- tetragonal ZrNi$_2$Si$_3$ (I4/mmm): r2SCAN enthalpy of formation -0.7 eV per atom